Calculated properties

AuCuLu10 in I4/mmm by DFT-HSE06 => density of states within about 0.4 eV of the Fermi level 1.009 states/eV per atom
Ni5Si in Cmmm, FM by LAK => density of states within about 0.4 eV of the Fermi level 0.700 states/eV per atom, spin polarisation near the Fermi level -48.58 %, largest spin moment on one atom 0.562 μB
HfNiPtZn in F-43m, neutral Zn-on-Pt antisite defect, simulation box of 32 atoms by r2SCAN+SOC => density of states within about 0.4 eV of the Fermi level 0.532 states/eV per atom
GaGeLaRh2 in I4mm by HISS => density of states within about 0.4 eV of the Fermi level 0.352 states/eV per atom
Ag8HfSc10Zr in I4/mmm by DFT-r2SCAN => density of states within about 0.4 eV of the Fermi level 0.954 states/eV per atom, energy of mixing from Sc5HfAg4 and Sc5ZrAg4 in the P4/mmm structure 0.279 meV/atom
Sr3Au2In7 in C2/m by DFT-HSE06 => density of states within about 0.4 eV of the Fermi level 0.371 states/eV per atom
As4Cu3MnSr2 in P-4m2, Au dopant on a Cu site (5-fold site), doped with 16.7% gold by AM05 (remark: not the ground state) => density of states within about 0.4 eV of the Fermi level 0.357 states/eV per atom, spin polarisation near the Fermi level -19.70 %, net spin moment of the cell 9.094 μB, largest spin moment on one atom 3.799 μB
Cu4MgP2 in P42/mnm by DFT-HSE06 => density of states within about 0.4 eV of the Fermi level 0.086 states/eV per atom
Pd3Ti2 in C2/m, In dopant on a Ti site, 1 of 12 replaced by r2SCAN+D3(BJ)-ATM => density of states within about 0.4 eV of the Fermi level 0.706 states/eV per atom
PtRu in C2/m, Zn dopant on a Pt site, 1 of 18 replaced by DFT-PBEsol => density of states within about 0.4 eV of the Fermi level 0.974 states/eV per atom
Pd5PbSb in P4/mmm by DFT-PBEsol => density of states within about 0.4 eV of the Fermi level 0.393 states/eV per atom
N2Ru in Pnnm by HSE12s => density of states within about 0.4 eV of the Fermi level 0.220 states/eV per atom
Sb3Te2 in R-3m by SCAN => density of states within about 0.4 eV of the Fermi level 0.503 states/eV per atom
CuHfMgZn in F-43m by DFT-PBEsol => density of states within about 0.4 eV of the Fermi level 0.356 states/eV per atom
NOZn2Zr4 in Amm2 by DFT-HSE06 => density of states within about 0.4 eV of the Fermi level 0.390 states/eV per atom, energy of mixing from Zr2ZnO and Zr2ZnN in the Cmcm structure -0.620 meV/atom
EuFe2P2 in I4/mmm by HSEsol => density of states within about 0.4 eV of the Fermi level 0.362 states/eV per atom, spin polarisation near the Fermi level 29.03 %, largest spin moment on one atom 6.868 μB